Q: What does r²SCAN with HSE06 band edges give for a substitutional Ga impurity at the In site in RuIn3 [P4_2/mnm] (4c position, (x, y, z) = (0, 0.5, 0), growth chemical potentials minimizing the defect's E_form)?
A: The formation energy with the Fermi level at midgap is 0.08 eV.

Q: What does r²SCAN+rVV10 give for body-centered tetragonal In(101) covered by cubic YPt3(111)?
A: The work per unit area to separate the interface into two free surfaces is 2.60 J/m^2, the minimum interfacial distance is 2.72 Å and the contact potential across the interface is 0.42 eV.

Q: What does r²SCAN+U give for Ra2LaCu2CoO7 [Pmmm]?
A: The V/N is 14 Å^3/atom.

Task: estimate the the study of a defect in DD-RSH-CAM (with r²SCAN+rVV10's lattice and size correction) result for interstitial H in Mg5In4Ga2O8(PO4)4 [C2/m].
Answer: interstitial H donor level below the CBM (DD-RSH-CAM) 0.76 eV, defect acceptor level above the VBM (DD-RSH-CAM) 6.03 eV, depth of the deepest CTL from the closest band edge (DD-RSH-CAM functional) 0.76 eV and H⁺ interstitial formation energy for EF at the top of the valence band (DD-RSH-CAM, chemical potential set by H2 gas) -4.32 eV

Q: What does DFT-r2SCAN give for Mg5Rh2Pt [Pbam]?
A: The mean atoms-in-molecules (AIM) charge on Mg is 1.54 e, the mean atoms-in-molecules (AIM) charge on Rh is -2.51 e and the mean atoms-in-molecules (AIM) charge on Pt is -2.67 e.

Q: What does r²SCAN+D3(BJ) give for V2WS4Te2 [P3m1] (remark: doubtful: it includes the strain energy of another functional's geometry)?
A: The ΔEf is -0.7 eV per atom.

Q: What does DFT-r2SCAN give for a (01-1)-oriented surface of Mo3S4 [P-1] (S-terminated, with S and 2 S beneath)?
A: The surface energy per unit area is 0.5 J/m^2.

Task: estimate the r²SCAN + SOC result for MoMn2P12 [C2/c].
Answer: energy separation of the spin-split valence bands 0.00 meV, k-linear spin-splitting coefficient of the valence band 0.00 eV Å, spin-orbit-induced spin splitting in the conduction band 0.00 meV and SOC-induced spin-splitting parameter α (conduction band) 0.00 eV Å